trigonal As2CeO8Rb3 in No. 164 | r2SCAN+U | number of 4s electrons per arsenic atom in filled states 0.5 | occupied As 4s band center relative to the valence band maximum -10.03 eV | number of 4p electrons per arsenic atom in filled states 1.2 | occupied As 4p band center relative to the valence band maximum -6.56 eV | number of 2p electrons per oxygen atom in filled states 5.0 | occupied O 2p band center relative to the valence band maximum -4.28 eV